Crystal; Space group; Case; Method; Remark; Result
Sr₈Pd₂Ga; No. 8; -; r2SCAN meta-GGA; -; "formation energy relative to the convex hull 102 meV/atom; atomization energy per atom 2.56 eV/atom; density of states at the Fermi energy 0.54 per eV per atom; γ_band 13.9 mJ/(mol K²); density 3.73 g/cc"
Co₂Ni; No. 139; (110) surface plane, 6.9 Å thin film; PBEsol+DMFT; -; Sommerfeld coefficient 71.49 mJ/(mol K²)
NdCo2B2; I4/mmm; -; r2SCAN meta-GGA; -; "formation energy relative to the convex hull 0.0 meV/atom; density of states at the Fermi energy 0.36 per eV per atom; γ_band 4.25 mJ/(mol K²); density 7.45 g/cc"
Ir₂Co₂PtAl₅; No. 12; -; PBEsol+DMFT; -; Sommerfeld coefficient 9.22 mJ/(mol K²)
Y₂RhIr₃; No. 166; -; r2SCAN meta-GGA; -; "formation energy relative to the convex hull 0.0 meV/atom; atomization energy per atom 6.70 eV/atom; density of states at the Fermi energy 0.52 per eV per atom; γ_band 7.32 mJ/(mol K²); density 13.35 g/cc; DFT+SOC formation energy -0.861 eV/atom"
Sc₂RhO₅; No. 31; -; PET-OMat, harmonic, at constant volume, on a structure that the potential relaxed and DFT didn't; -; harmonic heat capacity at 298 K by a learned potential 150.4 J/(mol K)
Nb₄ZnSnC₂; No. 187; (11-20) surface plane, 6.3 Å thin film; PBEsol+DMFT; -; Sommerfeld coefficient 22.072 mJ/(mol K²)
Bi₂SbSe₃; No. 164; -; r²SCAN+rVV10; -; "lattice vibrational entropy at 50 K 53.4 J/(mol K); lattice vibrational entropy at 100 K 124.8 J/(mol K); lattice vibrational entropy at 200 K 217.8 J/(mol K); lattice vibrational entropy at 298 K 275.4 J/(mol K); lattice vibrational entropy at 600 K 378.6 J/(mol K); lattice vibrational entropy at 1000 K 454.8 J/(mol K)"
NaYSiO4; Pnma; -; r2SCAN meta-GGA; -; "Cv(50 K) 15.4 J/(mol K); Cv(100 K) 51.8 J/(mol K); Cv(200 K) 99.4 J/(mol K); Cv(298 K) 126.0 J/(mol K); Cv(600 K) 157.5 J/(mol K); Cv(1000 K) 168.0 J/(mol K)"
Y2Pd3Si5; Ibam; -; r2SCAN meta-GGA; -; "formation energy relative to the convex hull 19 meV/atom; atomization energy per atom 5.21 eV/atom; density of states at the Fermi energy 0.24 per eV per atom; γ_band 5.7 mJ/(mol K²); density 6.27 g/cc"
amorphous Ag–Si–S (16 at.% Ag, 26 at.% Si and 58 at.% S); -; -; r²SCAN+rVV10; a learned potential made the glass; "vibrational entropy at 300 K 3.60 k_B per atom; energy of zero-point motion 47.8 meV/atom"
V₃Rh₃Ir₂; No. 71; -; r2SCAN meta-GGA; -; "formation energy relative to the convex hull 87 meV/atom; atomization energy per atom 6.00 eV/atom; density of states at the Fermi energy 0.80 per eV per atom; γ_band 15.04 mJ/(mol K²); density 12.77 g/cc; DFT+SOC formation energy -0.429 eV/atom"